Computed values

1. CsCl-type CuPd: r2SCAN average second-order on-site IFC of Pd atoms 137 N/m, average second-order on-site IFC of Cu atoms 118 N/m
2. N<sub>2</sub>H<sub>7</sub>VO<sub>5</sub>P (No. 4): r2SCAN+U+rVV10 shifted to the HSE06 gap long-wavelength refractive index 1.69, high-frequency dielectric constant 2.84, n(589 nm) 1.71, birefringence Δn at long wavelengths 0.121, birefringence Δn at 589 nm 0.130, Abbe number V<sub>d</sub> 50
3. AlCuPtAg (No. 47): rev-vdW-DF2 (remark: doubtful: the cell and its end members may not have kept one structure) mixing enthalpy with respect to P4/mmm Pt<sub>2</sub>CuAl and P4/mmm Ag<sub>2</sub>CuAl 8.871 meV atom⁻¹
4. Cd2Sn2AsP3 (C2), P vacancy, site 4c at 0.25 0.26 0.74, in the growth that favours it most: r2SCAN+rVV10 with HSE06 band edges (remark: further charges may be stable) E<sub>form</sub> (E<sub>F</sub> at midgap) 1.38 eV